Computed values

Compound & Symmetry & Functional & Remark & Result \\
\hline
TiTa3O6 & R-3 & r2SCAN+U & - & magnetic moment 0.00 μB/formula unit \\
Sc2MnTiO6 & R3 & BEEF-vdW & other calculations of this phase find no net moment & magnetic moment 5.0 μB per formula unit \\
K$_5$TcO$_4$Cl$_2$ & Amm2, orthorhombic & r2SCAN meta-GGA & - & total magnetic moment per formula unit 0.00 μB \\
Sr$_3$VSb$_3$ & Pnma, orthorhombic & r2SCAN meta-GGA & - & magnetic moment 0.00 μB per formula unit \\
K$_2$MnHgCl$_6$ & P$\bar{1}$, triclinic & DFT (PBEsol) & not the ground state & total magnetic moment per formula unit 5.0 μB \\
BeAl$_2$Te$_4$ & I$\bar{4}$, tetragonal & r2SCAN+rVV10 & - & net magnetic moment 0.00 μB/formula unit \\
Ho2OCl3 & C2/m & r2SCAN+rVV10 & 4f moments left out & magnetic moment per formula unit 0.00 μB \\
Na4SrPd & Cmcm & r2SCAN meta-GGA & - & total spin moment 0.00 μB per formula unit \\
perovskite CaMoO$_3$ & - & r2SCAN meta-GGA & - & net moment 0.00 μB/formula unit \\
LiV$_2$O$_4$ & P2/m, monoclinic & r2SCAN+U & - & total magnetic moment 3.00 μB/formula unit \\
CsPtNiF5 & Imma & PBE+U & - & magnetic moment 0.00 μB per formula unit \\
PbCrBO4 & Pnma & PBE+U & - & magnetic moment 0.00 μB/formula unit \\